Calculated properties

When ScNiZn4 (space group P-6m2) is calculated with DFT-r2SCAN, the ρλ product along [001] is 10.84 10⁻¹⁶ Ω m².
We ran r2SCAN+rVV10 on an orthorhombic FeSe2(101)/cubic AlAs(110) junction and found that its interfacial work of separation is 0.80 J/m², its smallest cross-interface atomic separation is 2.44 angstrom and its dipole potential step across the interface is -0.02 eV.
When a random alloy of Sn0.967C0.033 (space group Fd-3m) is calculated with DFT-r2SCAN, the E_mix is 103.7 meV/atom, the enthalpic interaction parameter is 3.219 eV per shared site, the ρ is 5.67 g/cm^3 and the (V − V_Vegard)/V_Vegard is -0.3 %.
We ran r2SCAN+rVV10 with HSE06 band edges on the H interstitial in trigonal hafnium molybdate (space group P-31c) and found that its zero-phonon line (ZPL) for hole capture at q = 0 is 3.81 eV, its average vibrational quantum for hole capture by a center of charge 0 is 89 meV, its emission peak energy for radiative hole capture in charge state 0 is 2.90 eV and its free-to-bound emission linewidth at 300 K (hole capture in charge state 0) is 0.69 eV.